DFT results

Fe2Ir (C2/m, #12) | HSE | total spin moment: 7.11 μB/formula unit
LiMn2P2 (P-4m2, #115) | r²SCAN | total spin moment: 0.00 μB/formula unit
La6CdIn (Fm-3m, #225) | r²SCAN | total spin moment: 0.00 μB/formula unit
Ti2SiO6 (P42/mnm) | r²SCAN | total spin moment: 0.00 μB/formula unit
Na2Cd3SnO6 (C2/m) | r²SCAN | total spin moment: 0.00 μB/formula unit
NaCa2YO4 (Pmmm, #47) | r2SCAN+rVV10 | total spin moment: 0.00 μB/formula unit
CoCu4 (P-1, #2) | r²SCAN | total spin moment: 0.00 μB/formula unit
Ba2Pt2BeI2 (I4/mmm, #139) | r²SCAN | total spin moment: 0.00 μB/formula unit
K2CuF2Br2 (C2/m, #12) | BEEF-vdW (remark: another spin order may be lower) | total spin moment: 1.00 μB/formula unit
Co5Al4Si (P4/mmm, #123) | PBEsol+SOC | total spin moment: 1.06 μB/formula unit
PdCoGaAl (P4mm, #99) | GGA-PBE | total spin moment: 0.49 μB/formula unit
RuSe2 (ruthenium diselenide) (P2_1/m, #11) | r²SCAN | total spin moment: 0.00 μB/formula unit
BiNbO4 (bismuth niobate) (C2/c, #15) | r²SCAN | total spin moment: 0.00 μB/formula unit
ScTiP (P4/nmm) | r2SCAN+rVV10 (remark: the magnetic order is undecided) | total spin moment: 0.43 μB/formula unit
Mn2AlGa2 (Cmmm, #65) | r²SCAN (remark: another spin order may be lower) | total spin moment: 6.33 μB/formula unit
Ca3Al2Si2 (Immm, #71) | r²SCAN | total spin moment: 0.00 μB/formula unit
CrOCl (chromium(III) oxychloride) (Pmmn, #59) | HSE | total spin moment: 3.0 μB/formula unit
Sc2GaTiO6 (R-3) | r2SCAN+U | total spin moment: 0.00 μB/formula unit
Mn8Cr (I4/mmm, #139) | DFT-LDA (remark: another spin order may be lower) | total spin moment: 2.53 μB/formula unit
SrRh2Ga2 (Fddd, #70) | r²SCAN | total spin moment: 0.00 μB/formula unit
FeClF6 (P21) | r2SCAN+U+rVV10 | total spin moment: 0.00 μB/formula unit
BaNi2F7 (R-3m, #166) | r2SCAN+U (remark: the magnetic order is undecided) | total spin moment: 3.0 μB/formula unit
Y2Co2In (P4/mbm, #127) | r²SCAN (remark: doubtful) | total spin moment: 1.73 μB/formula unit
CuCoF3 (R-3c, #167) | PBE+U (remark: other calculations of this phase find no net moment) | total spin moment: 3.0 μB/formula unit